Cu₃Al₂ (space group C2/m, #12); GGA-PBEsol; unit cell volume (10 atoms): 126.3 Å³
BaRhPO₆ (space group P3̄1c, #163); MACE-MPA-0 (machine-learned potential); cell volume (Z = 2): 255.3 Å³
In4GaAlN3As3 (space group Cm); BEEF-vdW; cell volume (Z = 2): 493.7 Å³; volume per atom: 20.57 Å³
Ag₄HClBr₂ (space group P2/m, #10); LDA; unit cell volume (8 atoms): 143.7 Å³